Simulation summary

Crystal	Space group	Theory	Result
Fe2Co2BAs2	I4/m	DFT (r2SCAN)	unit-cell volume (Z = 4) 332.4 Å³
LaAu4Ag2	I4/mmm	DFT-PBEsol	unit-cell volume (14 atoms) 272.5 Å³
Cs2InBr2Cl3	Fmm2	DFT (r2SCAN)	unit-cell volume (Z = 4) 1238 Å³
Sc2CrC2	C2/m	DFT-PBEsol	unit-cell volume 259.8 Å³; number of formula units Z 4
Cu3Au-type LiAu3	-	DFT (r2SCAN)	unit-cell volume 65.16 Å³; number of atoms in the cell 4
Ba6Se3TeS2	C2/m	r2SCAN+D4	unit-cell volume 873.1 Å³; number of formula units Z 2
YTaN2O	Pmc21	hybrid DFT (HSE06)	unit-cell volume 244.7 Å³; number of atoms in the cell 20; volume per atom 12.23 Å³
A15 V3Sn	Pm-3n	DFT (r2SCAN)	unit-cell volume 120.2 Å³; number of atoms in the cell 8
Bi16Ge2Si10O47(O2)	P1	HSEsol	unit-cell volume 1096 Å³; number of atoms in the cell 77; volume per atom 14.23 Å³
BaThI6	R-3	DFT (r2SCAN)	unit-cell volume (hexagonal axes, 24 atoms) 1211 Å³; volume per atom 50.46 Å³
CuGe2O5	P-1	DFT-PBEsol	unit-cell volume (Z = 2) 165.5 Å³
Hf2Ru2Rh4B	I4/mmm	DFT (r2SCAN)	unit-cell volume 254.7 Å³; number of atoms in the cell 18
NbWMo2	P4/mmm	DFT (r2SCAN)	unit-cell volume (Z = 1) 64.77 Å³
MgFe6Ga6	Immm	DFT (r2SCAN)	unit-cell volume 364.0 Å³; number of atoms in the cell 26
C12H8AgN5O3	C2	HSE06+D3(BJ)	unit-cell volume (58 atoms) 641.1 Å³
WTc4Si3	I4/mcm	DFT (r2SCAN)	unit-cell volume (Z = 4) 432.3 Å³
Mg2ZnGa5	Pbam	DFT (r2SCAN)	unit-cell volume 277.1 Å³; number of formula units Z 2
PbSnSeTe	R3m	PET-OMat-S (machine-learned potential)	unit-cell volume (hexagonal axes, Z = 3) 379.1 Å³; volume per atom 31.59 Å³
Hf5IrIn4	P4/mmm	DFT (r2SCAN)	unit-cell volume 204.6 Å³; number of atoms in the cell 10; volume per atom 20.46 Å³
CoCO3	R-3c	revTPSS	unit-cell volume (hexagonal axes) 279.9 Å³; number of atoms in the cell 30
AlGaN2	R-3m	LAK	unit-cell volume (hexagonal axes, 12 atoms) 107.0 Å³; volume per atom 8.915 Å³
Sc2InN3	Immm	DFT (r2SCAN)	unit-cell volume (Z = 2) 142.6 Å³
SrLu2SnO6	R32	DFT-PBE	unit-cell volume (hexagonal axes) 438.1 Å³; number of formula units Z 3
Bi2Si3S9	P6_3/m	DFT-PBEsol	unit-cell volume (28 atoms) 718.7 Å³